{"compound": "Ta4AlC3(0001) (P6_3/mmc) contact to Mg2Si(111) (Fm-3m)", "method": "r²SCAN+rVV10 with HSE06 band edges", "remark": "this method failed a lab check: a barrier's change between two metals on one substrate", "electron injection barrier [eV]": 0.00996, "hole injection barrier [eV]": 0.528}
{"compound": "ZrRh3/GaP(110) interface", "method": "r²SCAN with HSE06 band edges", "remark": "this method failed its lab check", "electron injection barrier [eV]": 0.96, "hole injection barrier [eV]": 1.28}
{"compound": "SrTl(111) (Pm-3m) contact to BaF2(111) (Fm-3m)", "method": "r²SCAN+rVV10 with HSE06 band edges", "remark": "this method failed a lab check: a barrier's change between two metals on one substrate", "electron injection barrier [eV]": 2.54, "hole injection barrier [eV]": 6.29}
{"compound": "Li/Ga2AsP(001) interface", "method": "r²SCAN with HSE06 band edges", "remark": "this method failed a lab check: a barrier's change between two contacts on one III–V crystal; this method failed a lab check: a barrier's change between two nitrides or other such compounds on Si or Ge", "electron injection barrier [eV]": 0.74, "hole injection barrier [eV]": 1.07}
{"compound": "Sb/3C-SiC(110) interface", "method": "r²SCAN with HSE06 band edges", "remark": "this method failed its lab check", "electron injection barrier [eV]": 0.73, "hole injection barrier [eV]": 1.49}
{"compound": "TaSi2/Si(001) interface, with interfacial Sc", "method": "r²SCAN with HSE06 band edges", "remark": "this method failed its lab check", "electron injection barrier [eV]": 0.56, "hole injection barrier [eV]": 0.56}
{"compound": "Fm-3m Al(111) on I41/amd CaCrO4(100)", "method": "r²SCAN+rVV10 with HSE06 band edges", "remark": "this method failed a lab check: a barrier's change between two metals on one substrate", "electron injection barrier [eV]": 0.260, "hole injection barrier [eV]": 3.30}
{"compound": "monolayer PdS2 on Au(111)", "method": "r²SCAN+rVV10 with HSE06 band edges", "remark": "this method failed a lab check: a barrier's change between two contacts, against spectra", "electron injection barrier [eV]": 0.58, "hole injection barrier [eV]": 1.657}